Calculated properties

At the DFT-HSE06 level, Cu2MnSO6 (space group R3, No. 146) (remark: doubtful; another spin order may be lower) shows a magnetic moment of 3.0 μB per formula unit.

At the DFT-HSE06 level, Y3As5O12 (space group R3, No. 146) shows a magnetic moment of 0.00 μB per formula unit.

According to DFT-r2SCAN, Sn2Sc6O (space group P-3m1, No. 164) (remark: the magnetic order is undecided) has a net magnetic moment per formula unit of 4.85 μB.

According to r2SCAN+rVV10, BaRb2O2 (space group R-3m, No. 166) has a net moment per formula unit of 0.00 μB.

According to DFT-HSE06, CuInSi2As4 (space group P-42m) has a total magnetic moment per formula unit of 0.00 μB.

According to DFT-r2SCAN, Li3Cu(SO4)2·2H2O (space group P1, No. 1) has a net moment per formula unit of 0.00 μB.

According to DFT-r2SCAN, Rb2NaPuO4 (space group P2/m) has a net magnetic moment of 0.00 μB/formula unit.

At the DFT-r2SCAN level, MnMgSeS (space group P4/nmm, No. 129) shows a magnetic moment per formula unit of 0.00 μB.